Formula  Symmetry  System  Method  Volume per atom [A^3/atom]
Mn₃Cu₃Se₈  R-3m, No. 166  spins parallel  DFT (LDA)  17.7